First-principles data

r2SCAN predicts that Al2Pt8Pd (C2/m) has an orbital-resolved DOS at EF for Pd 4d (eV⁻¹ per Pd atom) of 0.62, an orbital-resolved DOS at EF for Pt 5d (eV⁻¹ per Pt atom) of 0.72 and an orbital-resolved DOS at EF for Al 3p (eV⁻¹ per Al atom) of 0.14.